Simulation summary

Crystal & Space group & System & Functional & Remark & Result \\
\hline
brookite (TiO2) & - & Ti self-interstitial & r2SCAN with HSE06 band edges & further charges may be stable & full width at half maximum of the emission band at room temperature for hole capture at charge +3 0.50 eV \\
cubic MgLaCu2 & Fm-3m & +3.6% biaxial strain in the (111) plane & HSE06 & - & lowest ω_opt(Γ) (< 0 if imaginary) 49.40 1/cm \\
tetragonal TaTi2Ru3 & P4/mmm & - & PBEsol & without LO-TO splitting & ω_max(Γ) 311 1/cm \\
monoclinic Cu2CdPbSTe3 & Cm & - & r²SCAN & - & lowest ω_opt(Γ) (< 0 if imaginary) 45.56 1/cm \\
rhombohedral ZnSnF6 & R-3 & 119Sn nuclear gamma resonance (NGR) spectrum & r²SCAN & - & tin isomer shift referenced to SnO2 or CaSnO3 -0.33 mm/s; Sn Mössbauer ΔEQ 0.07 mm/s; principal component of the electric field gradient at the tin site -0.89 ×10²¹ V/m²; asymmetry parameter η of the Sn EFG tensor 0.00 \\
Co2Al3 & I4/mmm & - & r2SCAN+DMFT at 600 K with a fixed double counting, paramagnetic, from the conductivity under 0.5 eV & - & DMFT plasma frequency from the optical conductivity below 0.5 eV 3.77 eV \\
K5CoPoO2 & P4/mmm & - & r2SCAN+rVV10 & - & number of electrons in occupied 3p states per K atom 6.0; mean energy of the filled potassium 3p states measured from the valence band edge -14.91 eV; number of electrons in occupied 3d states per Co atom 7.5; mean energy of the filled cobalt 3d states measured from the valence band edge -1.80 eV; number of electrons in occupied 6p states per Po atom 5.3; mean energy of the filled polonium 6p states measured from the valence band edge -2.07 eV \\
C-type GaP3O9 & - & - & r²SCAN & - & theoretical direct gap Eg^dir 6.05 eV \\
tetragonal BaGe2P2 & P42mc & - & r2SCAN shifted to the HSE06 gap & - & long-wavelength refractive index 3.25; high-frequency dielectric constant 10.6; n(589 nm) 4.17; long-wavelength Δn 0.201; double refraction for 589 nm light 0.306; direct absorption onset at α = 1 μm⁻¹ 1.84 eV \\
orthorhombic Ta2Nb3Mo3 & Immm & - & r²SCAN & - & principal component of the electric field gradient at the tantalum site -4.04 ×10²¹ V/m²; asymmetry parameter η of the Ta EFG tensor 0.18; magnitude of CQ(Ta) 310 MHz; highest Ta NQR frequency 66.2 MHz \\
monoclinic PbEuI4 & C2/m & - & r2SCAN+rVV10 & - & electron band mass 0.48 m_0 \\
orthorhombic Sr3AlSb3 & Cmce & - & r2SCAN+rVV10 and r2SCAN & - & strongest IR peak position 284 1/cm; infrared intensity IIR of the strongest IR-active phonon 292 km/mol; infrared intensity sum 1692 km/mol; maximum polar LO phonon wavenumber 308 1/cm \\